DFT results

half-Heusler LiMgSb / r2SCAN+rVV10 / bulk modulus: 39 GPa
MnSeO$_{4}$·H$_{2}$O [C2/c] / r2SCAN+U / stiffness matrix element C$_{11}$: 107 GPa / stiffness matrix element C$_{12}$: 47.9 GPa / stiffness matrix element C$_{13}$: 29.1 GPa / stiffness matrix element C$_{22}$: 61.3 GPa / stiffness matrix element C$_{23}$: 22.5 GPa / stiffness matrix element C$_{33}$: 57.1 GPa
amorphous Al74Hf16Lu10 oxide / r2SCAN+rVV10 (remark: a learned potential made the glass) / electronic dielectric constant ε$_{el}$: 3.18 / total static dielectric constant: 10.9
a-SiO$_{2}$–Ta$_{3}$Al interface / r2SCAN meta-GGA (remark: a learned potential made the glass) / eWF: 3.982 eV / vacuum work function of the separated metal slab: 4.151 eV
Zr$_{5}$AlPb$_{2}$ [I4/mcm], Vac$_{\mathrm{Pb}}^{0}$, Pb-rich / r2SCAN meta-GGA / formation energy without structural relaxation: 3.53 eV / change in net magnetisation: -0.5 μB
C$_{5}$H$_{6}$N$_{2}$NiO$_{6}$ [P$\bar{1}$] / r2SCAN+U+rVV10 / hydrostatic pressure coefficient of the energy gap: -68.4 meV/GPa / theoretical volume deformation potential of the band gap a$_{V}$: 1.70 eV / theoretical hydrostatic deformation potential of the lowest direct gap (dE/d ln V): 1.60 eV / fractional change in magnetic moment per fractional change in volume: -0.02 / bulk modulus B: 24.8 GPa
Si$_{2}$S$_{3}$O [C2] / RPA@r2SCAN / E$_{form}$: -1.33 eV atom⁻¹
YBiSe$_{3}$ [P2$_{1}$/m], substitutional vanadium on the Y site / r2SCAN+rVV10 with HSE06 band edges / charge-state transition level (0/1+) referenced to the VBM: 0.27 eV / charge-state transition level (0/1+) under the CBM: 1.65 eV / charge-state transition level (1-/0) referenced to the VBM: 0.94 eV / charge-state transition level (1-/0) under the CBM: 0.97 eV
FePt$_{4}$Ni$_{4}$ [I4/mmm] / BLYP (remark: doubtful: it includes the strain energy of another functional's geometry) / E$_{form}$: -0.06 eV atom⁻¹
K$_{2}$SnCl$_{4}$ (potassium tetrachlorostannate(II)) [Cc] / derived from HSE06, and from the study of self-trapping (r2SCAN+rVV10, with the carrier's self-interaction removed) / theoretical band-gap energy reduced by the depth of the small hole polaron level: 2.11 eV
LaN$_{2}$ [Fm$\bar{3}$m] / r2SCAN-L / E$_{form}$: 0.25 eV atom⁻¹
Ta(110) on top of N-terminated Ti$_{3}$AlN(001) / r2SCAN+rVV10 / ideal work of separation (W$_{sep}$): 3.72 J m⁻² / min(W$_{sep}$, 2γ_metal): 3.72 J m⁻² / angle of contact: 72 ° / equilibrium interfacial distance d$_{0}$: 2.11 Å